Simulation summary

Mn2CuZn6 (P6/mmm) / r²SCAN / EFG Vzz (Mn): -3.24 ×10²¹ V/m² / EFG asymmetry parameter η at the Mn site: 0.14 / absolute value of the nuclear quadrupole coupling constant of manganese: 25.9 MHz / highest nuclear quadrupole resonance frequency of manganese: 7.73 MHz / EFG Vzz (Cu): -1.49 ×10²¹ V/m² / EFG asymmetry parameter η at the Cu site: 0.06
tavorite Li2FeV(PO4)2F2 / r2SCAN+U / EFG Vzz (Li): 0.113 ×10²¹ V/m² / EFG asymmetry parameter η at the Li site: 0.47 / absolute value of the nuclear quadrupole coupling constant of lithium: 0.110 MHz / highest nuclear quadrupole resonance frequency of lithium: 0.057 MHz / EFG Vzz (Fe): 5.76 ×10²¹ V/m² / EFG asymmetry parameter η at the Fe site: 0.39
K2CeBr4F2 (C2/m) / r2SCAN+rVV10 / EFG Vzz (K): -0.83 ×10²¹ V/m² / EFG asymmetry parameter η at the K site: 0.97 / absolute value of the nuclear quadrupole coupling constant of potassium: 1.21 MHz / highest nuclear quadrupole resonance frequency of potassium: 0.695 MHz / EFG Vzz (Ce): -24.1 ×10²¹ V/m² / EFG asymmetry parameter η at the Ce site: 0.19
K5La4Si4O16F (I-4) / r²SCAN / EFG Vzz (La): 10.0 ×10²¹ V/m² / EFG asymmetry parameter η at the La site: 0.97 / absolute value of the nuclear quadrupole coupling constant of lanthanum: 50.0 MHz / highest nuclear quadrupole resonance frequency of lanthanum: 9.63 MHz / EFG Vzz (Si): 0.75 ×10²¹ V/m² / EFG asymmetry parameter η at the Si site: 0.29